DFT results

We ran r²SCAN on Y₂MgRhO₆ (space group R3) and found that its m* of holes parallel to the (001) plane is 4.2 m_e and its c-axis hole mass mh,c is 3.1 m_e. When TlAg₂CoF₈ (space group P2/m) is calculated with r2SCAN+U, the closest Co–F contact distance is 1.83 Å, the closest Tl–F contact distance is 2.10 Å and the closest Ag–F contact distance is 2.40 Å. When TiHfSb (space group I4mm) is calculated with vdW-DF3-opt2, the calculated bandgap energy is 0.00 eV. We ran r2SCAN+rVV10 on Ta(100)/MoS₂ monolayer (remark: the sheet didn't stay whole) and found that its unrelaxed separation energy per unit area is 4.01 J/m^2, its interfacial spacing is 2.02 Å, its WF of the contact is 3.92 eV and its ΔE_vac on adding the sheet is 1.15 eV. When a neutral Ga vacancy (VGa) (site 2 of 4) in In₂Ga₄P₅Sb (space group Cm) (relative to the pure elements, supercell of 36 atoms) is calculated with HSE06 (remark: doubtful: it includes the strain energy of another functional's geometry), the energy of formation is 5.12 eV. When SrGd₂F₈ (space group C2/m) is calculated with r²SCAN, the paramagnetic Curie–Weiss temperature is -1.6 K. We ran r2SCAN+rVV10 on Li₂PdSn (space group Fm3̄m) and found that its ΔHf is -0.44 eV atom⁻¹. We ran DD-RSH-CAM on S on Hg's site in cinnabar (HgS) (space group P3221) (remark: further charges may be stable) and found that its transition level ε(+2/0) measured from the VBM is 0.72 eV and its transition level ε(+2/0) measured down from the CBM is 1.63 eV.